BaScB2O6 (R-3) (+2% strain applied along the [1-100] axis) was studied in r2SCAN-L, where its computed band gap equals 0.0 eV.
Within r²SCAN, Mg2GeSe4 (Fd-3m) is found to have a computed band gap of 0.0 eV. When Mg2GeSe4 (orthorhombic, Pnma) is measured, the band gap is 2.02 eV (single crystal).
RhCoCuAl3 (Amm2) was studied in HSE, where its computed band gap equals 0.0 eV.
Na3MnTi2Te6 (C2/m) was studied in HSE, where its computed band gap equals 0.6 eV.
Cs2KPaSe4 (P2/m) was studied in HSE, where its computed band gap equals 2.2 eV.
A random substitutional alloy of BaxSr1−xMoO4 (x = 0.65) (I4_1/a) was studied in HSE, where its computed band gap equals 5.5 eV.
Within HSE, Li2CoMnCl6 (R3) is found to have a computed band gap of 4.1 eV.
Within DD-RSH-CAM with spin-orbit coupling, Na3MoN3 (Cc) is found to have a computed band gap of 3.4 eV.
Ba2SrPbTe4 (P2/m) was studied in HSE, where its computed band gap equals 2.6 eV.
Within r²SCAN, ReOs2 (Cmcm) is found to have a computed band gap of 0.0 eV.
Within HSE, BaSi2O2N2 (Pbcn) is found to have a computed band gap of 4.4 eV. When BaSi2O2N2 (phase not stated) is measured, the band gap is 6.6 eV.
Sc3Pd2Ga (P4/mmm) was studied in r²SCAN, where its computed band gap equals 0.0 eV.
BaTi(AsO4)2 (P-3) was studied in r²SCAN, where its computed band gap equals 3.3 eV.
Within HSE, Cd3AsBr2Cl (Pm) is found to have a computed band gap of 1.7 eV.
Within HSE, Cu2NiBS4 (I-4) is found to have a computed band gap of 0.4 eV.
δ-yttrium sesquisulfide (single point on the r2SCAN geometry) was studied in LC-ωPBE, where its computed band gap equals 7.2 eV. Experimentally, it has a band gap of 2.58 eV (monoclinic).